Simulation summary

Task: estimate the vdW-DF-cx result for MnCu3Te2Se2 in Cmm2.
Answer: near-Fermi-level density of states (DOS, window half-width ≈ 0.2 eV) 0.408 states/eV per atom, degree of spin polarisation around EF 83.93 % and largest atomic spin magnetic moment 2.514 Bohr magnetons

Q: What does DFT (PBEsol) give for ZrMnGe(100) surface in I4/mmm (11.3 Å thin film)?
A: The near-Fermi-level density of states (DOS, window half-width ≈ 0.2 eV) is 0.770 states/eV per atom, the degree of spin polarisation around EF is -2.19 % and the largest atomic spin magnetic moment is 2.982 Bohr magnetons.

Task: estimate the DFT (PBEsol) result for Pd5Li2Sb in I4/mmm.
Answer: near-Fermi-level density of states (DOS, window half-width ≈ 0.2 eV) 0.418 states/eV per atom, VRH shear modulus G 37.46 GPa, Young's modulus (Voigt–Reuss–Hill average) 101.6 GPa, elastic tensor component C11 175.4 GPa, elastic tensor component C12 61.65 GPa and elastic tensor component C13 113.2 GPa

Task: estimate the MVS result for LaTeSe2O in P4/nmm (ε_biax = +2.25% in the (001) plane, all other strains zero).
Answer: near-Fermi-level density of states (DOS, window half-width ≈ 0.2 eV) 0.166 states/eV per atom

Task: estimate the MS-B86bl result for ZrWSe3Te in P3m1 (pressurized to 4 GPa).
Answer: near-Fermi-level density of states (DOS, window half-width ≈ 0.2 eV) 0.471 states/eV per atom

Task: estimate the DFT-LDA result for Zr2SSe2Te in P3m1.
Answer: near-Fermi-level density of states (DOS, window half-width ≈ 0.2 eV) 0.241 states/eV per atom

Task: estimate the r2SCAN meta-GGA result for Ag3Cu2NiSn2 in R3m.
Answer: near-Fermi-level density of states (DOS, window half-width ≈ 0.2 eV) 0.319 states/eV per atom

Q: What does optB86b-vdW give for Nb4B2SnSe in P-6m2?
A: The near-Fermi-level density of states (DOS, window half-width ≈ 0.2 eV) is 0.388 states/eV per atom.

Task: estimate the optPBE-vdW result for UFe2Ge2 in I4/mmm (uniaxial strain ε = +2% along [001]).
Answer: near-Fermi-level density of states (DOS, window half-width ≈ 0.2 eV) 1.143 states/eV per atom, degree of spin polarisation around EF 43.29 % and largest atomic spin magnetic moment 1.639 Bohr magnetons

Q: What does HSE06 hybrid DFT give for MnB4 in Immm?
A: The near-Fermi-level density of states (DOS, window half-width ≈ 0.2 eV) is 0.056 states/eV per atom, the degree of spin polarisation around EF is -16.92 % and the largest atomic spin magnetic moment is 0.816 Bohr magnetons.

Task: estimate the HSE06 hybrid DFT result for TaNi2Si2 in I4/mmm.
Answer: near-Fermi-level density of states (DOS, window half-width ≈ 0.2 eV) 0.262 states/eV per atom, VRH shear modulus G 93.89 GPa, Young's modulus (Voigt–Reuss–Hill average) 246.7 GPa, elastic tensor component C11 300.7 GPa, elastic tensor component C12 181.2 GPa and elastic tensor component C13 170.1 GPa

Q: What does HISS give for La3Pt2N3P2 in I4/mmm?
A: The near-Fermi-level density of states (DOS, window half-width ≈ 0.2 eV) is 0.189 states/eV per atom.